At the DFT-r2SCAN level, Ba6InSi2 [Immm] shows a number of electrons outside the atoms per formula unit of 0.46.
According to r2SCAN+rVV10, Cs6S4Y [P6_3mc] has a number of electrons outside the atoms per formula unit of 0.18.
According to DFT-r2SCAN, YZr8 [I4/mmm] has a number of electrons outside the atoms per formula unit of 0.04.
At the DFT-r2SCAN level, Ca5PdPt2 [I4/mcm] shows a number of electrons outside the atoms per formula unit of 0.03.